## trigonal cesium antimony chloride in P3̄m1
r2SCAN+rVV10 results
relative change in cell parameter a (%) for a relative volume change of 1%: 0.39
percentage lattice strain Δc/c at 1% volume dilatation: 0.23

## LaNiSi in I4₁md
r2SCAN results
relative change in cell parameter a (%) for a relative volume change of 1%: 0.35
percentage lattice strain Δc/c at 1% volume dilatation: 0.30

## LaNiSb₂ in P4/nmm
r2SCAN results
relative change in cell parameter a (%) for a relative volume change of 1%: 0.28
percentage lattice strain Δc/c at 1% volume dilatation: 0.44

## Mg₄ZnO₅ in C2/m
r2SCAN results
relative change in cell parameter a (%) for a relative volume change of 1%: 0.33
per cent change in b-axis length for a unit-cell volume change of 1 per cent: 0.34
percentage lattice strain Δc/c at 1% volume dilatation: 0.33

## BaAs₂O₆ in C2/c
r2SCAN results
relative change in cell parameter a (%) for a relative volume change of 1%: 0.34
per cent change in b-axis length for a unit-cell volume change of 1 per cent: 0.26
percentage lattice strain Δc/c at 1% volume dilatation: 0.18